DFT results

Q: What does r2SCAN give for Ru2CrGa intermetallic in Fm-3m?
A: The volume-normalized absorption cross section of a small nanosphere in water (400–700 nm) is 6.8 μm²/μm³ and the volume-normalized absorption cross section of a small nanosphere in water (700–1350 nm) is 2.2 μm²/μm³.

Q: What does r2SCAN give for MgZr5Ni6 intermetallic in Immm?
A: The volume-normalized absorption cross section of a small nanosphere in water (400–700 nm) is 15 μm²/μm³ and the volume-normalized absorption cross section of a small nanosphere in water (700–1350 nm) is 7.1 μm²/μm³.

Task: estimate the r2SCAN result for CaPdAuGe2 (calcium palladium gold germanide) in I-4m2.
Answer: volume-normalized absorption cross section of a small nanosphere in water (400–700 nm) 22 μm²/μm³ and volume-normalized absorption cross section of a small nanosphere in water (700–1350 nm) 8.0 μm²/μm³

Task: estimate the r2SCAN result for Th2Co intermetallic in C2/m.
Answer: volume-normalized absorption cross section of a small nanosphere in water (400–700 nm) 11 μm²/μm³ and volume-normalized absorption cross section of a small nanosphere in water (700–1350 nm) 3.2 μm²/μm³

Q: What does r2SCAN give for Ti4NbN2 in R-3m?
A: The volume-normalized absorption cross section of a small nanosphere in water (400–700 nm) is 14 μm²/μm³ and the volume-normalized absorption cross section of a small nanosphere in water (700–1350 nm) is 5.4 μm²/μm³.

Task: estimate the r2SCAN result for CaRh2Ga in P63/mmc.
Answer: volume-normalized absorption cross section of a small nanosphere in water (400–700 nm) 22 μm²/μm³ and volume-normalized absorption cross section of a small nanosphere in water (700–1350 nm) 4.3 μm²/μm³

Task: estimate the r2SCAN result for Ta6W5Rh intermetallic in Immm.
Answer: volume-normalized absorption cross section of a small nanosphere in water (400–700 nm) 13 μm²/μm³ and volume-normalized absorption cross section of a small nanosphere in water (700–1350 nm) 3.9 μm²/μm³

Q: What does r2SCAN give for Hf2Ni3Zn2 intermetallic in R-3m?
A: The volume-normalized absorption cross section of a small nanosphere in water (400–700 nm) is 15 μm²/μm³ and the volume-normalized absorption cross section of a small nanosphere in water (700–1350 nm) is 5.1 μm²/μm³.

Task: estimate the r2SCAN result for Ba2Pd2In intermetallic in Fdd2.
Answer: volume-normalized absorption cross section of a small nanosphere in water (400–700 nm) 26 μm²/μm³ and volume-normalized absorption cross section of a small nanosphere in water (700–1350 nm) 6.0 μm²/μm³

Task: estimate the r2SCAN+rVV10 result for BiAuTe (bismuth gold telluride) in P3m1.
Answer: volume-normalized absorption cross section of a small nanosphere in water (400–700 nm) 8.1 μm²/μm³ and volume-normalized absorption cross section of a small nanosphere in water (700–1350 nm) 1.7 μm²/μm³

Q: What does r2SCAN give for Sc3Zn2Al intermetallic in P4/mmm?
A: The volume-normalized absorption cross section of a small nanosphere in water (400–700 nm) is 16 μm²/μm³ and the volume-normalized absorption cross section of a small nanosphere in water (700–1350 nm) is 4.2 μm²/μm³.

Q: What does r2SCAN give for MoPd4Pt5 in P4/mmm?
A: The volume-normalized absorption cross section of a small nanosphere in water (400–700 nm) is 11 μm²/μm³ and the volume-normalized absorption cross section of a small nanosphere in water (700–1350 nm) is 2.2 μm²/μm³.

Task: estimate the r2SCAN result for NiRhPt2 intermetallic in P4/mmm.
Answer: volume-normalized absorption cross section of a small nanosphere in water (400–700 nm) 9.7 μm²/μm³ and volume-normalized absorption cross section of a small nanosphere in water (700–1350 nm) 2.1 μm²/μm³

Task: estimate the r2SCAN result for Ba5Sr2In5 in R-3m.
Answer: volume-normalized absorption cross section of a small nanosphere in water (400–700 nm) 33 μm²/μm³ and volume-normalized absorption cross section of a small nanosphere in water (700–1350 nm) 6.6 μm²/μm³

Q: What does r2SCAN give for La3Ni7Ge4 (lanthanum nickel germanide) in C2/m?
A: The volume-normalized absorption cross section of a small nanosphere in water (400–700 nm) is 17 μm²/μm³ and the volume-normalized absorption cross section of a small nanosphere in water (700–1350 nm) is 4.9 μm²/μm³.

Task: estimate the r2SCAN result for GdNiAl2 intermetallic in Cmcm.
Answer: volume-normalized absorption cross section of a small nanosphere in water (400–700 nm) 17 μm²/μm³ and volume-normalized absorption cross section of a small nanosphere in water (700–1350 nm) 5.3 μm²/μm³

Q: What does r2SCAN+rVV10 give for Ba3Pd2Bi3 in Cmcm?
A: The volume-normalized absorption cross section of a small nanosphere in water (400–700 nm) is 14 μm²/μm³ and the volume-normalized absorption cross section of a small nanosphere in water (700–1350 nm) is 7.1 μm²/μm³.

Task: estimate the r2SCAN+rVV10 result for InZrTe2 (indium zirconium telluride) in R3m.
Answer: volume-normalized absorption cross section of a small nanosphere in water (400–700 nm) 13 μm²/μm³ and volume-normalized absorption cross section of a small nanosphere in water (700–1350 nm) 6.4 μm²/μm³

Q: What does r2SCAN give for Ca3Zn4 intermetallic in Cmcm?
A: The volume-normalized absorption cross section of a small nanosphere in water (400–700 nm) is 28 μm²/μm³ and the volume-normalized absorption cross section of a small nanosphere in water (700–1350 nm) is 4.4 μm²/μm³.

Task: estimate the r2SCAN result for La12MgAl3 intermetallic in P4/mmm.
Answer: volume-normalized absorption cross section of a small nanosphere in water (400–700 nm) 15 μm²/μm³ and volume-normalized absorption cross section of a small nanosphere in water (700–1350 nm) 3.6 μm²/μm³

Task: estimate the r2SCAN result for Y2ZrIr4Ga3 intermetallic in P-4m2.
Answer: volume-normalized absorption cross section of a small nanosphere in water (400–700 nm) 13 μm²/μm³ and volume-normalized absorption cross section of a small nanosphere in water (700–1350 nm) 5.4 μm²/μm³

Task: estimate the r2SCAN result for BaAu8Bi3 intermetallic in P3m1.
Answer: volume-normalized absorption cross section of a small nanosphere in water (400–700 nm) 15 μm²/μm³ and volume-normalized absorption cross section of a small nanosphere in water (700–1350 nm) 3.6 μm²/μm³

Q: What does r2SCAN give for TlAgO2 (thallium silver oxide) in R-3m?
A: The volume-normalized absorption cross section of a small nanosphere in water (400–700 nm) is 4.1 μm²/μm³ and the volume-normalized absorption cross section of a small nanosphere in water (700–1350 nm) is 0.73 μm²/μm³.

Task: estimate the r2SCAN result for BaSrPd2 in Amm2.
Answer: volume-normalized absorption cross section of a small nanosphere in water (400–700 nm) 21 μm²/μm³ and volume-normalized absorption cross section of a small nanosphere in water (700–1350 nm) 7.2 μm²/μm³